[Boltzmann equation in PET-OMat, on a structure that the potential relaxed and DFT didn't] MgFeVMoO8 (No. 10), temperature: 300, grain: 50: mean phonon thermal conductivity κph at 300 K and 50 nm grain size from the Boltzmann transport equation with a machine-learned interatomic potential = 3.42 W/mK